First-principles data

crystal	symmetry	case	theory	remark	result
Ni8GaAs2	Immm	-	r²SCAN	-	bulk modulus B 191 GPa
Nd3CuSnSe7	P63	-	r2SCAN+rVV10 shifted to the HSE06 gap	4f levels left out	calculated blueshift of the absorption onset from the bandgap 0.27 eV; photon energy hν at the 10 per micron onset of direct absorption 2.69 eV; coefficient of direct absorption for 589 nm light 0.00 per μm; limiting efficiency of a 0.5-micrometre-thick solar cell based on the direct absorption spectrum 12.8 %
monoclinic TlCrP$_{2}$O$_{7}$	P2$_{1}$/c, no. 14	-	r2SCAN+U	-	average QTAIM atomic volume of Tl 29.1 Å^3; average QTAIM atomic volume of Cr 7.7 Å^3; average QTAIM atomic volume of P 2.8 Å^3; average QTAIM atomic volume of O 14.8 Å^3
Ag5SnSe5	C2/m	-	r²SCAN	-	number of electrons in occupied 4d states per Ag atom 9.8; silver 4d band centre (filled states only, Fermi level at zero) -4.04 eV; number of electrons in occupied 5s states per Sn atom 1.5; tin 5s band centre (filled states only, Fermi level at zero) -7.31 eV; number of electrons in occupied 5p states per Sn atom 2.0; number of electrons in occupied 4p states per Se atom 4.7
InGaAl2P3Sb	Cm	-	PET-OMat-S (machine-learned potential)	-	formation enthalpy -0.35 eV atom⁻¹
amorphous As40Ge20Se40	-	-	r2SCAN+rVV10	a learned potential made the glass	density d 4.51 g cm⁻³
tetragonal YZr$_{4}$Ir$_{5}$	P4/mmm, no. 123	-	r²SCAN	-	number of electrons in occupied 4d states per Y atom 2.1; yttrium 4d band centre (filled states only, Fermi level at zero) -2.71 eV; number of electrons in occupied 4d states per Zr atom 2.9; zirconium 4d band centre (filled states only, Fermi level at zero) -3.61 eV; number of electrons in occupied 5d states per Ir atom 8.0; iridium 5d band centre (filled states only, Fermi level at zero) -3.34 eV
MgSc2Hf	P4/mmm	-	MS1	-	formation enthalpy -0.03 eV atom⁻¹
Tl3Co(NO2)6	Fm-3	-	r2SCAN+U	-	distance to the convex hull 97 meV/atom; ρ$_{calc}$ 5.12 g cm⁻³; DFT+SOC formation energy -0.520 eV atom⁻¹
orthorhombic HgZn$_{3}$Te$_{4}$	Pmn2$_{1}$, no. 31	Te monovacancy, Wyckoff site 2a, (x, y, z) = (0, 0.16, 0.39), atomic chemical potentials minimizing the defect formation energy	r2SCAN+rVV10 with HSE06 band edges	further charges may be stable	ΔH$_{f}$ (E$_{F}$ = E$_{VBM}$ + E$_{g}$/2) 1.76 eV
trigonal SrPt$_{2}$CuSi$_{2}$	P-3m1, no. 164	-	r²SCAN	-	average QTAIM atomic volume of Sr 18.8 Å^3; average QTAIM atomic volume of Pt 25.7 Å^3; average QTAIM atomic volume of Cu 11.2 Å^3; average QTAIM atomic volume of Si 13.8 Å^3
monoclinic PbCd$_{2}$ZnSe$_{4}$	Pm, no. 6	-	GW (G₀W₀@r2SCAN)	-	calculated smallest direct gap 2.085 eV
tetragonal BaWSe$_{4}$	I4$_{1}$/a, no. 88	-	evGW0@PBEsol	-	calculated smallest direct gap 2.291 eV
orthorhombic YbOsB$_{2}$	Pnma, no. 62	189Os Mössbauer parameters	r²SCAN	-	Os Mössbauer isomer shift with respect to the ¹⁸⁹Ir source -0.21 mm/s
trigonal Ba$_{7}$ZnTa$_{32}$O$_{88}$	P312, no. 149	-	r²SCAN	-	net magnetization 0.00 μ_B/atom
tetragonal NbRh$_{2}$Pt	P4/mmm, no. 123	-	r²SCAN	-	minimum niobium–rhodium bond distance d$_{min}$ 2.75 Å; minimum rhodium–platinum bond distance d$_{min}$ 2.75 Å
Ti8C5	R-3m	-	r²SCAN	-	free-carrier plasma frequency 1.95 eV; ρ·λ 34.1 ×10⁻¹⁶ Ω m²; smallest principal plasma frequency 1.90 eV; maximum plasma energy ħω_p 1.97 eV; ρ × λ (best axis) 33.0 ×10⁻¹⁶ Ω m²
rhombohedral Cd$_{2}$Zn$_{3}$Se$_{5}$	R3m, no. 160	-	r²SCAN	doubtful	average ε$_{∞}$ 6.485; polarization-averaged long-wavelength refractive index 2.546
Mg2SnS4	Pnma	Sn on Mg's site, site 4a at 0 0 0, in the growth that favours it most	r2SCAN with HSE06 band edges	further charges may be stable	ΔH$_{f}$ (E$_{F}$ = E$_{VBM}$ + E$_{g}$/2) 0.79 eV
1L-MoSi$_{2}$N$_{4}$ in contact with PdBi$_{2}$	-	-	r2SCAN+rVV10 with HSE06 band edges	this method failed a lab check: a barrier's change between two contacts, against spectra	n-type SBH 0.150 eV; p-type SBH 2.23 eV
monoclinic NbRuTe$_{2}$	P2$_{1}$/c, no. 14	-	r2SCAN+rVV10	-	principal EFG component V$_{zz}$ at the Ru site 7.48 ×10²¹ V/m²; ruthenium electric field gradient (EFG) asymmetry parameter 0.77; Ru quadrupolar coupling magnitude 83.2 MHz; highest nuclear quadrupole resonance frequency of ruthenium 22.8 MHz; principal EFG component V$_{zz}$ at the Nb site 12.4 ×10²¹ V/m²; niobium electric field gradient (EFG) asymmetry parameter 0.56
orthorhombic bismuth triborate (BiB$_{3}$O$_{6}$)	Pca2$_{1}$, no. 29	H interstitial defect, in the growth regime where the defect forms most readily	r2SCAN with HSE06 band edges	further charges may be stable	formation energy in the +1 charge state with the Fermi level at the valence band maximum -1.72 eV; formation energy in the -1 charge state with the Fermi level at the valence band maximum 6.76 eV
amorphous Ni50B38Ta12	-	-	r²SCAN	a learned potential made the glass	harmonic c$_{V}$ at 100 K 0.175 J/(g K); harmonic c$_{V}$ at 150 K 0.249 J/(g K); harmonic c$_{V}$ at 200 K 0.301 J/(g K); harmonic c$_{V}$ at 250 K 0.338 J/(g K); harmonic c$_{V}$ at 300 K 0.364 J/(g K); harmonic c$_{V}$ at 400 K 0.396 J/(g K)
monoclinic Rb$_{5}$LiNiSi$_{2}$O$_{8}$	C2/c, no. 15	300 K	r2SCAN+U	-	cutoff frequency for 50% of the phonon heat transport 74 cm^-1; cutoff frequency for 90% of the phonon heat transport 433 cm^-1